{"compound": "gray tin (elemental tin)", "method": "PBE+D3", "transverse optical phonon frequency at the Γ point [cm-1]": 180, "LO phonon frequency at Γ [cm-1]": 180, "measured": "zone-centre TO phonon = 196 cm⁻¹ (α (diamond structure), 298 K, degenerate with LO), zone-centre LO phonon = 6 THz (α, 90 K, inelastic neutron scattering)"}